Computed values

Q: What does BEEF-vdW give for silicon dioxide (P2₁2₁2₁) ((010) in-plane biaxial strain of +1%)?
A: The electron effective mass is 0.55 mₑ.
In the lab, SiO2 (amorphous) shows an electron mass of 0.5 m_e (film, tunnelling effective mass, thermally grown thin oxide, Fowler-Nordheim tunnelling).

Q: What does r2SCAN give for Ca₂AuN (R3̄m)?
A: The electron effective mass is 0.19 mₑ.

Q: What does GFN1-xTB (tight binding) give for AlB₆As₇ (R3)?
A: The electron effective mass is 0.32 mₑ.

Q: What does r2SCAN+rVV10 give for PmGdO2I2 (P4mm)?
A: The electron effective mass is 46.00 mₑ.

Task: estimate the PBEsol result for Cs2HgS2 (C2/m).
Answer: electron effective mass 0.44 mₑ

Task: estimate the BLYP result for Cs2TiCl2Br4 (I4/mmm).
Answer: electron effective mass 1.94 mₑ

Q: What does HSE03 give for Hf₂TiSeS₅ (P1) (remark: doubtful)?
A: The electron effective mass is 0.63 mₑ.

Q: What does r2SCAN+rVV10 give for C6H8ClCuN2 (C2/c)?
A: The electron effective mass is 16.00 mₑ.